DFT results

DFT (r2SCAN) gives Hf2La3N5 (I4/mmm) a cell volume of 337.8 Å³, a number of formula units Z of 2 and a volume per atom of 16.89 Å³.
DFT (LDA) gives CaBaH2O2At2 (Cm) a cell volume of 374.1 Å³ and a number of atoms in the cell of 16.
DFT (PBEsol) predicts that IrCo2NiAl4 (Pmmm) has a cell volume of 96.34 Å³ and a number of formula units Z of 1.
DFT (r2SCAN) gives Sn2AuMgBa (I-4m2) a cell volume (10 atoms) of 274.6 Å³.
BEEF-vdW gives MgHfZn (P4/nmm) a cell volume (Z = 2) of 117.7 Å³.
DFT (PBEsol) gives Ca3BaSe4 (P4/mmm) a cell volume of 225.3 Å³ and a number of formula units Z of 1.
PET-OMat-S (machine-learned potential) gives FeTaO4 (F222) a cell volume of 307.3 Å³, a number of atoms in the cell of 24 and a volume per atom of 12.80 Å³.
HSE03 predicts that FeMn2Si (F-43m) (remark: not the ground state; doubtful) has a cell volume of 221.8 Å³ and a number of atoms in the cell of 16.
r2SCAN+rVV10 predicts that Co2YB2 (I4/mmm) has a cell volume (10 atoms) of 116.4 Å³.
RPBE predicts that Ga4Mn (Im-3m) has a cell volume of 180.6 Å³ and a number of atoms in the cell of 10.
DFT (r2SCAN) gives GaAg3Ca2Ge4 (P-4m2) a cell volume of 204.0 Å³, a number of formula units Z of 1 and a volume per atom of 20.40 Å³.
MACE-MPA-0 (machine-learned potential) gives PbGe (P3m1) a cell volume (Z = 3) of 173.5 Å³.